DFT results

## TaCo2RhH (P4/mmm)
r2SCAN results
density: 12.67 g/cm³
energy above competing phases: 32 meV/atom
cohesive energy: 5.24 eV/atom
states at Fermi level: 0.22 per eV per atom